Calculated properties

SnPo in F-43m
functional: r²SCAN
unit cell volume: 386.8 Å³
number of atoms in the cell: 8

Cd7Se2Te5 in R3m
functional: GGA-PBE
unit-cell volume (hexagonal axes): 1443 Å³
number of atoms in the cell: 42
volume per atom: 34.36 Å³

Tl2CrTi2S6 in P-1
functional: r²SCAN
cell volume V (11 atoms): 244.0 Å³
volume per atom: 22.18 Å³

Sc2Ge3 (scandium germanide) in Immm, no. 71
functional: r²SCAN
volume of the conventional unit cell (Z = 2): 188.9 Å³

YSc3O6 (yttrium scandium oxide) in P2_1/m, no. 11
functional: SCAN
cell volume: 229.0 Å³
number of formula units Z: 2

D03 Fe3Ga
functional: HSE
volume of the conventional unit cell (Z = 4): 205.8 Å³

BaNiCo3O8 (barium nickel cobalt oxide) in R-3m, no. 166
functional: r2SCAN+U
cell volume V (hexagonal axes, 39 atoms): 529.2 Å³

In2Ga2P3Sb in Amm2, no. 38
functional: PBE+D4
unit cell volume: 397.0 Å³
number of formula units Z: 2
volume per atom: 24.81 Å³

YRu2In2C (yttrium ruthenium indium carbide) in P4/mmm, no. 123
functional: r²SCAN
cell volume (6 atoms): 105.7 Å³

ruthenium monosilicide (RuSi) in P-6m2, no. 187
functional: PET-OMat-S (machine-learned potential)
unit-cell volume (Z = 1): 27.12 Å³
volume per atom: 13.56 Å³

Li11Nb12O36 in P1
functional: r²SCAN
cell volume V (59 atoms): 637.8 Å³

eta-Ti3N2
functional: HSE
unit cell volume (hexagonal axes, Z = 3): 164.3 Å³
volume per atom: 10.95 Å³

ZrFeSi2 (zirconium iron silicide) in Cmce, no. 64
functional: r²SCAN
conventional cell volume (Z = 24): 1379 Å³

CaHfN2 (calcium hafnium nitride) in I4_1/amd, no. 141
functional: GGA-PBEsol
unit-cell volume (Z = 4): 202.0 Å³
volume per atom: 12.63 Å³

niobium(III) nitride (NbN) in P-62m, no. 189
functional: GGA-PBEsol
cell volume V (6 atoms): 67.44 Å³

strontium hydride chloride (SrHCl) in P4/nmm, no. 129
functional: r2SCAN+rVV10
conventional cell volume (6 atoms): 115.4 Å³

MoTaNbC3 (molybdenum tantalum niobium carbide) in P-3m1, no. 164
functional: PET-OMat-S (machine-learned potential)
volume of the unit cell (12 atoms): 132.4 Å³
volume per atom: 11.03 Å³

Rh2AlSi2 in P-3m1
functional: r²SCAN
volume of the unit cell: 71.70 Å³
number of atoms in the cell: 5

MgPb3SeTe3 in R3m
functional: r²SCAN
volume of the conventional unit cell (hexagonal axes, Z = 3): 965.7 Å³

Y8As4PS3 in R-3m
functional: r²SCAN
cell volume (hexagonal axes): 1110 Å³
number of formula units Z: 3

YAlN2 (yttrium aluminum nitride) in P3m1, no. 156
functional: DFT-LDA
unit cell volume (Z = 1): 55.32 Å³

TiWVC2 (titanium tungsten vanadium carbide) in R3m, no. 160
functional: r²SCAN
cell volume (hexagonal axes, 15 atoms): 167.0 Å³
volume per atom: 11.13 Å³

La2AgIn intermetallic in Fm-3m, no. 225
functional: GGA-PBE
volume of the unit cell: 479.8 Å³
number of formula units Z: 4
volume per atom: 29.99 Å³

Ba10CaLa in I4/mmm
functional: mBEEF
unit cell volume: 1478 Å³
number of atoms in the cell: 24
volume per atom: 61.59 Å³

MgHg2SSe2 in P3m1, no. 156
functional: GGA-PBEsol
unit cell volume: 127.6 Å³
number of formula units Z: 1

L11 PtCu in R-3m, no. 166
functional: r2SCAN+SOC
volume of the conventional unit cell (hexagonal axes, 6 atoms): 81.55 Å³

lithium aluminium oxide (LiAlO2) in P4_12_12, no. 92
functional: r²SCAN
unit-cell volume (16 atoms): 166.2 Å³

D022 VNi3 in I4/mmm
functional: r²SCAN
unit cell volume: 86.84 Å³
number of atoms in the cell: 8

CuCo2 in P-3m1
functional: PET-OMat-S (machine-learned potential)
conventional cell volume (Z = 1): 33.51 Å³
volume per atom: 11.17 Å³

FePd3Ni2 intermetallic in Cmmm, no. 65
functional: SevenNet-0 (machine-learned potential)
cell volume: 161.9 Å³
number of formula units Z: 2

SrV3NSe4 in Pmmn, no. 59
functional: r²SCAN
cell volume (18 atoms): 363.1 Å³

BaFeF4 (barium iron fluoride) in Cmc2_1, no. 36
functional: r2SCAN+rVV10
unit cell volume: 354.7 Å³
number of atoms in the cell: 24
volume per atom: 14.78 Å³